Task: estimate the HSE06 hybrid DFT result for trigonal Ca5Bi2Se2S6 in No. 164.
Answer: calculated direct band gap 1.75 eV

Task: estimate the HSE06 hybrid DFT result for tetragonal AgPdO2 (silver palladium oxide) in No. 98.
Answer: calculated direct band gap 1.46 eV

Q: What does HSE06 hybrid DFT give for trigonal NiGeF6 in No. 163?
A: The calculated direct band gap is 6.36 eV.

Task: estimate the HSE06 hybrid DFT result for orthorhombic RbK2Br3 (rubidium potassium bromide) in No. 71.
Answer: calculated direct band gap 5.61 eV, calculated energy gap including spin-orbit interaction 5.44 eV and calculated minimum direct band gap with spin-orbit coupling 5.44 eV

Task: estimate the HSE06 hybrid DFT result for rhombohedral LiBa3US6 (lithium barium uranium sulfide) in No. 167.
Answer: calculated direct band gap 2.70 eV

Q: What does HSE06 hybrid DFT give for cubic Cd3BeTe4 (cadmium beryllium telluride) in No. 215?
A: The calculated direct band gap is 2.10 eV.

Q: What does HSE06 hybrid DFT give for orthorhombic SnTa2O6 (tin tantalum oxide) in No. 62?
A: The calculated direct band gap is 3.10 eV.

Q: What does HSE06 hybrid DFT give for monoclinic LaGaSi5N8 in No. 8?
A: The calculated direct band gap is 4.38 eV, the calculated energy gap including spin-orbit interaction is 4.33 eV, the density is 4.17 g cm⁻³ and the decomposition energy ΔE_d (compound minus competing phases) is 70 meV atom⁻¹.